Simulation summary

Task: estimate the HSE result for the (100) surface of SrGe2B2O8 [Pnma] (ending in O (out of 3 O) over 2 B, 2 O (out of 3 O) and 2 O, from the bulk band edges).
Answer: surface EA 2.06 eV

Q: What does HSE give for a (101̄0)-oriented B₂BaF₂O₆Zn₃ surface [P3̄] (terminated by a half-occupied layer of BaZn, with O beneath, from the bulk band edges)?
A: The surface EA is 1.66 eV.

Q: What does r2SCAN+rVV10 give for a (101̄3)-oriented AlGeTe₃ surface [P3̄1m] (Te-terminated, with Te, a half-occupied layer of Ge, Te, Al, Te and Te beneath, from the bulk band edges)?
A: The surface EA is 4.19 eV.

Q: What does LDA give for the (001) surface plane of BaCdS₂ (barium cadmium sulfide) [Pnma] (slab thickness = 20.7 Å)?
A: The surface EA is 4.13 eV.

Task: estimate the r2SCAN+D3(BJ)-ATM result for a (112̄0)-oriented Al₃BN₂P₂ surface [P3m1] (slab thickness = 8.2 Å).
Answer: surface EA 3.49 eV

Task: estimate the HSE result for a (100)-oriented RuSSe surface [P2₁3] (SeS-terminated, with Ru beneath, from the bulk band edges).
Answer: surface EA 4.42 eV

Q: What does TASK give for the (001) surface of gamma-CsPbI3 [Pnma] (8.8 Å film)?
A: The surface EA is 2.07 eV.

Task: estimate the r²SCAN result for the (112̄0) surface plane of Ag₃CuO₂ (silver copper oxide) [R3̄m] (terminated by a half-occupied layer of Ag, with AgCuO₂ beneath, from the bulk band edges).
Answer: surface EA 3.98 eV

Q: What does r2SCAN+U give for a (100)-oriented BBiCo₂O₁₀P₂ surface [P2₁/m] (terminated by B (out of BO₂), with 2 O, 2 O (out of BO₂) and O beneath, from the bulk band edges)?
A: The surface EA is 3.06 eV.

Q: What does r²SCAN give for a (100)-oriented thallous dihydrogen phosphate surface [P2₁/c] (terminated by a half-occupied layer of H, with O beneath, from the bulk band edges)?
A: The surface EA is 1.94 eV.

Task: estimate the HSE result for a (110)-oriented BBN surface [I4/mmm] (terminated by a half-occupied layer of O, with BaBi₂Nb₂O₃ beneath, from the bulk band edges).
Answer: surface EA 4.35 eV

Task: estimate the GGA-PBEsol result for the (010) surface plane of CaAgSb (calcium silver antimonide) [Pnma] (slab thickness = 9.1 Å).
Answer: surface EA 3.34 eV

Task: estimate the r²SCAN result for the (111) surface plane of Na₅VO₅ (sodium vanadium oxide) [Pbcm] (terminated by a half-occupied layer of Na₄O₂, with 2 Na beneath, from the bulk band edges).
Answer: surface EA 0.94 eV

Q: What does HSE give for the (102) surface plane of TlSn₂Br₅ (thallium tin bromide) [I4/mcm] (Sn-terminated, with Br beneath, from the bulk band edges)?
A: The surface EA is 3.52 eV.

Q: What does r²SCAN give for a (101)-oriented potassium barium orthophosphate surface [Pnma] (terminated by 2 O, with K beneath, from the bulk band edges)?
A: The surface EA is -0.04 eV.

Task: estimate the r²SCAN result for a (001)-oriented alpha-strontium monoaluminate surface (SrO-terminated, with SrO beneath, from the bulk band edges).
Answer: surface EA 0.85 eV

Q: What does r²SCAN give for a (110)-oriented weberite-type O₇TaY₃ surface [C222₁] (O-terminated, with 2 O beneath, from the bulk band edges)?
A: The surface EA is 2.24 eV.

Task: estimate the HSE result for the (11-20) surface of Ti3InS6 [R-3] (5.8 Å film) (remark: doubtful).
Answer: surface EA 4.38 eV

Q: What does r2SCAN+rVV10 give for the (110) surface of Ag2Al2Te3S [C2] (ending in S over Al, from the bulk band edges)?
A: The surface EA is 3.87 eV.

Task: estimate the r2SCAN+U result for the (001) surface plane of LuV₂O₆ (lutetium vanadium oxide) [P1̄] (O-terminated, with O and V beneath, from the bulk band edges).
Answer: surface EA 5.01 eV

Task: estimate the r²SCAN result for a (100)-oriented Rb₂Cu(H₂P₂O₇)₂·2H₂O surface [P1̄] (terminated by H (out of HO), with O (out of HO) and Rb beneath, from the bulk band edges).
Answer: surface EA 3.95 eV

Task: estimate the HSEsol result for a two-dimensional structure of GeS₅Se₅Sn₄ (remark: doubtful).
Answer: EA 5.52 eV

Q: What does r²SCAN give for the (112̄0) surface plane of cesium hexafluoroaurate(V) [R3̄] (F-terminated, with F and F beneath, from the bulk band edges)?
A: The surface EA is 6.32 eV.

Q: What does r²SCAN give for the (210) surface of Ca2NF [Fd-3m] (ending in Ca over Ca2N2F2, from the bulk band edges)?
A: The surface EA is 0.76 eV.